Computed values

3R-TaS2 (R3m) by PBE+rVV10L -> cell volume (hexagonal axes, 9 atoms) 177.6 Å³
cobalt triphosphide (Im3̄, cubic) by PBE0 -> cell volume 448.6 Å³, number of atoms in the cell 32
Ta-Au compound TaAu₅ (Cmmm, orthorhombic) by SCAN+rVV10 -> cell volume 203.8 Å³, number of atoms in the cell 12
Mo₂PoSe₄ (P3̄m1, trigonal) by r²SCAN+rVV10 -> cell volume 319.5 Å³, number of atoms in the cell 14